Computed values

Q: What does r²SCAN give for Cs2Cu2O19Si8 (P21/m, #11)?
A: The volume of the unit cell is 991.4 Å³ and the number of atoms in the cell is 62.

Task: estimate the GGA-PBE result for Zr2CN (R-3m).
Answer: volume of the unit cell (hexagonal axes, 12 atoms) 150.4 Å³ and volume per atom 12.54 Å³

Q: What does PET-OMat-S (machine-learned potential) give for Pb5MgTeSe3S2 (I4mm)?
A: The volume of the unit cell (Z = 4) is 1385 Å³.

Task: estimate the GGA-PBEsol result for BNa3S2Se (C2/c, #15).
Answer: volume of the unit cell (Z = 4) 602.3 Å³